{"formula": "In2Ba3O5Te", "sg": "P4/mmm", "xc": "DFT-r2SCAN", "E_form [eV per atom]": -2.29}
{"formula": "InYN2", "sg": "I41/amd", "xc": "PET-OMAD-S+D3(BJ) (machine-learned potential)", "E_form [eV per atom]": -0.97}
{"formula": "Ba2Ni3N2", "sg": "Aea2", "xc": "DFT-r2SCAN", "E_form [eV per atom]": -0.49}
{"formula": "orthorhombic InLaO3", "sg": "Pnma", "xc": "HSE06+D3", "E_form [eV per atom]": -2.70}
{"formula": "PaPb2Cs3O6", "sg": "P-3m1", "xc": "DFT-r2SCAN", "E_form [eV per atom]": -2.22}
{"formula": "WHg2O4", "sg": "C2/c", "experiment": "WHg2O4 (phase not stated): formation enthalpy -958 kJ/mol (298 K)", "xc": "r2SCAN+U", "E_form [eV per atom]": -1.45}
{"formula": "Nb4Ta3", "sg": "I4/mmm", "xc": "r2SCAN+D3(BJ)", "E_form [eV per atom]": 0.00}
{"formula": "ZrMgRbSe3", "sg": "P21/m", "xc": "r2SCAN+rVV10", "E_form [eV per atom]": -1.49}
{"formula": "Hf3TiP4", "sg": "P3m1", "xc": "DFT-PBEsol", "E_form [eV per atom]": -1.34}
{"formula": "ZrAg4Se4", "sg": "I-42m", "xc": "DFT-r2SCAN", "E_form [eV per atom]": -0.57}
{"formula": "FeW5Ta6", "sg": "Immm", "xc": "DFT-r2SCAN", "E_form [eV per atom]": -0.07}
{"formula": "AgCu3La2As4", "sg": "P-4m2", "xc": "DFT-r2SCAN", "E_form [eV per atom]": -0.72}
{"formula": "HfInCuTe2Se", "sg": "Cmcm", "xc": "r2SCAN+rVV10", "E_form [eV per atom]": -0.69}
{"formula": "Ga3ZnTi2", "sg": "R-3m", "xc": "PET-MAD-S 1.6 (machine-learned potential)", "E_form [eV per atom]": -0.34}
{"formula": "In2Ni8P", "sg": "P4/mmm", "xc": "DFT-r2SCAN", "E_form [eV per atom]": -0.22}
{"formula": "CaSr2Te3", "sg": "Immm", "xc": "r2SCAN+rVV10", "E_form [eV per atom]": -1.99}
{"formula": "Pb2ZrS4", "sg": "Pbam", "xc": "r2SCAN+rVV10", "E_form [eV per atom]": -1.15}
{"formula": "C11H8N2OPbS", "sg": "P-1", "xc": "r2SCAN+rVV10", "E_form [eV per atom]": -0.10}
{"formula": "AlPO4-34", "sg": "R-3", "experiment": "AlPO4 (phase not stated): formation enthalpy -1733.8 kJ/mol (single crystal, 298 K)", "xc": "DFT-r2SCAN", "E_form [eV per atom]": -2.84}
{"formula": "GaBiO3", "sg": "Pnma", "xc": "DFT-r2SCAN", "E_form [eV per atom]": -1.63}
{"formula": "MgGe2Zn4O7", "sg": "R3m", "xc": "SOGGA", "remark": "doubtful: it includes the strain energy of another functional's geometry", "E_form [eV per atom]": -1.33}
{"formula": "NiSc2SbO6", "sg": "I212121", "xc": "r2SCAN+U+rVV10", "E_form [eV per atom]": -2.60}
{"formula": "CuCeRb2F8", "sg": "P-1", "xc": "DFT-r2SCAN", "E_form [eV per atom]": -3.15}
{"formula": "Cu15Y2Gd3Ba10O35", "sg": "Pmmm", "xc": "DFT-r2SCAN", "E_form [eV per atom]": -2.04}
{"formula": "MnFeSiO4", "sg": "Pnma", "xc": "r2SCAN+U", "E_form [eV per atom]": -2.37}
{"formula": "SrMn3HfN5", "sg": "C2/c", "xc": "DFT-r2SCAN", "E_form [eV per atom]": -0.92}
{"formula": "VHfC", "sg": "Pmn21", "xc": "optB86b-vdW", "E_form [eV per atom]": -0.53}
{"formula": "RbY(SeO4)2", "sg": "I-4", "xc": "DFT-r2SCAN", "E_form [eV per atom]": -1.59}
{"formula": "CaSn4Se5", "sg": "R-3m", "xc": "DFT-r2SCAN", "E_form [eV per atom]": -0.77}
{"formula": "SrIn4", "sg": "Cmcm", "xc": "DFT-r2SCAN", "E_form [eV per atom]": -0.33}
{"formula": "BiPt2Pd", "sg": "Imma", "xc": "DFT-r2SCAN", "E_form [eV per atom]": -0.07}
{"formula": "FeHfP", "sg": "P-62m", "xc": "DFT-r2SCAN", "E_form [eV per atom]": -0.97}